DFT results

DFT (PBEsol) predicts that UPt4B (P6/mmm) (+0.5% biaxial strain in the (11-20) plane) has a magnetic moment of 0.35 μB per atom.

r²SCAN+rVV10 predicts that monoclinic K2U2TiS6 (C2/m) has a magnetic moment of 0.55 μB per atom.

DFT (PBEsol) gives a (11-20)-oriented film of Pt7Ni2 (about 7 Å thick ({211} on the underlying cubic axes)) a magnetic moment of 0.33 μB per atom.

DFT (PBEsol) gives tetragonal CaCr4C4 (I4/m) a magnetic moment of 0.00 μB per atom.